First-principles data

RPBE run on C7 Ti8 in Fm3̄m, #225, (100)-oriented surface, slab: large finished: RPBE adsorption energy of H = -1.00 eV
RPBE run on CuInS2 in Pna21, (010) surface finished: RPBE adsorption energy of H = 0.42 eV
RPBE run on Au1 Ge1 Na1 in Imm2, #44, (011)-oriented surface (remark: relaxed again to a volume 9% larger than its try's) finished: RPBE adsorption energy of H = 0.00 eV
RPBE run on Rh4Zr3Te4 in I-42m (remark: −0.69 eV on another face) finished: RPBE adsorption energy of H = -0.29 eV